First-principles data

At the r2SCAN+U level, ε-FeO(OH) (space group Pmn2₁, No. 31) shows a unit cell volume (Z = 2) of 66.64 Å³.
At the r2SCAN+D4 level, ThNCl (space group P4/nmm) shows a unit cell volume (6 atoms) of 115.9 Å³ and a volume per atom of 19.32 Å³.
At the DFT-r2SCAN level, W3Si (space group P4/nmm) shows a unit cell volume (Z = 2) of 119.5 Å³ and a volume per atom of 14.94 Å³.
According to r2SCAN+D3, K₄HgP₂ (space group R3̄m, No. 166) has a unit cell volume (hexagonal axes) of 730.2 Å³ and a number of formula units Z of 3.
According to r2SCAN+rVV10, titanite-type CaSi₂O₅ (space group C2/c, No. 15) has a unit cell volume (32 atoms) of 318.7 Å³.
According to DFT-PBEsol, MnNiF₄ (space group Cmmm, No. 65) has a unit cell volume of 141.1 Å³, a number of atoms in the cell of 12 and a volume per atom of 11.76 Å³.
According to DFT-PBEsol, Cu₂CdSiS₃Se (space group Cm, No. 8) has a unit cell volume (16 atoms) of 310.5 Å³.
At the PET-OMat-S (machine-learned potential) level, Cu₂Al₃ (space group P3̄m1, No. 164) shows a unit cell volume (Z = 1) of 74.38 Å³.
According to DFT-r2SCAN, Sr₂ZrReO₆ (space group C2/m, No. 12) has a unit cell volume of 265.2 Å³ and a number of atoms in the cell of 20.
At the DFT-r2SCAN level, Sn₃S (space group Pmm2, No. 25) shows a unit cell volume of 108.4 Å³, a number of formula units Z of 1 and a volume per atom of 27.10 Å³.
According to optPBE-vdW, tetradymite-type Sb₂SeTe₂ has a unit cell volume (hexagonal axes, 15 atoms) of 487.6 Å³.
At the DFT-HSE06 level, PdZnAgCu (space group P4mm, No. 99) (remark: doubtful: it relaxed to a cell whose proportions differ from the given one's by over 8%) shows a unit cell volume of 58.82 Å³ and a number of atoms in the cell of 4.
According to DFT-PBEsol, HfTi₇Si₈ (space group Pmmm, No. 47) has a unit cell volume of 232.7 Å³ and a number of formula units Z of 1.
At the optB86b-vdW level, NbLiCu₄ (space group F4̄3m, No. 216) shows a unit cell volume of 319.3 Å³, a number of atoms in the cell of 24 and a volume per atom of 13.30 Å³.
According to PET-OMat-S (machine-learned potential), AlInB₈P₆Sb₄ (space group Pm, No. 6) has a unit cell volume of 330.6 Å³, a number of atoms in the cell of 20 and a volume per atom of 16.53 Å³.
At the DFT-r2SCAN level, SrY₃Ag₄ (space group P4/mmm, No. 123) shows a unit cell volume (Z = 1) of 199.6 Å³.
At the DFT-r2SCAN level, Tl4SnS3 (space group I4cm) shows a unit cell volume (Z = 4) of 902.1 Å³.
At the DFT (LDA) level, WTaS₄ (space group P6̄m2, No. 187) shows a unit cell volume (6 atoms) of 106.0 Å³.
At the DFT-r2SCAN level, Ba₂CaOs₃O₁₂ (space group C2, No. 5) shows a unit cell volume (36 atoms) of 486.0 Å³ and a volume per atom of 13.50 Å³.
According to MACE-MPA-0 (machine-learned potential), Co₂C (space group Pnnm, No. 58) has a unit cell volume of 54.90 Å³ and a number of atoms in the cell of 6.
At the DFT-PBEsol level, Pb₂SSe (space group P4/mmm, No. 123) shows a unit cell volume (4 atoms) of 110.5 Å³ and a volume per atom of 27.64 Å³.
At the PET-OMAD-S (machine-learned potential) level, Sn₄S₂SeTe (space group Pmmm, No. 47) shows a unit cell volume of 210.5 Å³ and a number of atoms in the cell of 8.
According to r2SCAN+SOC, YAu₅ (space group P6/mmm, No. 191) has a unit cell volume (6 atoms) of 120.6 Å³ and a volume per atom of 20.10 Å³.
At the PET-OMat-S (machine-learned potential) level, Cd₂Mn₃O₈ (space group C2/m, No. 12) (remark: not the ground state) shows a unit cell volume (26 atoms) of 308.4 Å³.
At the DFT-PBEsol level, NiGaGe (space group F4̄3m, No. 216) shows a unit cell volume of 177.8 Å³ and a number of atoms in the cell of 12.
According to DFT-PBEsol, L21 TiPd₂In has a unit cell volume of 257.3 Å³ and a number of formula units Z of 4.
According to MACE-MPA-0 (machine-learned potential), SnPbSi6 (space group R3m) has a unit cell volume (hexagonal axes, Z = 3) of 582.9 Å³ and a volume per atom of 24.29 Å³.
At the DFT-PBEsol level, HfRh₄Zn₂Al (space group P4/mmm, No. 123) shows a unit cell volume (8 atoms) of 111.8 Å³.
According to rev-vdW-DF2, Bi2TeSe (space group P3m1) has a unit cell volume of 387.9 Å³, a number of formula units Z of 3 and a volume per atom of 32.33 Å³.
At the DFT (LDA) level, Ge₂BiGaTe₅ (space group P3m1, No. 156) shows a unit cell volume of 244.4 Å³ and a number of formula units Z of 1.
At the MACE-MPA-0 (machine-learned potential) level, Sc₂InAlN₄ (space group Cmmm, No. 65) shows a unit cell volume of 178.7 Å³ and a number of atoms in the cell of 16.
At the DFT-PBE level, LuIn₃ (space group Pm3̄m, No. 221) shows a unit cell volume (4 atoms) of 98.12 Å³.